Simulation summary

formula, symmetry, functional, remark, result
MoTc3Al2B4, No. 63, r²SCAN, -, magnetic moment 0.00 μB per formula unit
Ti3Tc3Co, No. 63, r²SCAN, -, net magnetic moment per f.u. 0.00 Bohr magnetons
CoNiHg2, No. 123, PBEsol, another spin order may be lower, total magnetic moment 0.81 μB per formula unit
CoFeS2, No. 39, r²SCAN+rVV10, -, magnetic moment per formula unit 0.00 μB
Cr3TiO6, P1, r²SCAN+U, -, total magnetic moment 2.0 μB/formula unit
Na3Sc3NpSe8, No. 166, r²SCAN+rVV10, -, total magnetic moment 0.00 μB per formula unit
B2O3, Fdd2, r²SCAN, -, net moment 0.00 μB/formula unit
Sc2MgGa2, No. 127, r²SCAN, -, total spin moment 0.00 μB per formula unit
Os4Ga2Al2Ge3, No. 116, r²SCAN, -, net moment per formula unit 0.00 μB
LaPtGe, I41md, r²SCAN, -, net magnetic moment 0.00 μB per formula unit
Co2Rh, P63/mmc, r²SCAN, -, total spin moment 4.87 μB/formula unit
Ca2Al2Ge2Te, No. 186, r²SCAN, -, net magnetic moment 0.00 μB/formula unit
NdPt3, No. 221, PBEsol, other calculations of this phase find no net moment, magnetic moment per formula unit 2.73 μB
Ag4PtSe3, No. 194, r²SCAN+rVV10, -, net moment per formula unit 0.00 μB
Cs2HgOsF6, No. 12, r²SCAN, -, net moment per formula unit 2.0 μB
MnPd, No. 123, PBEsol, not the ground state, total magnetic moment 4.36 μB/formula unit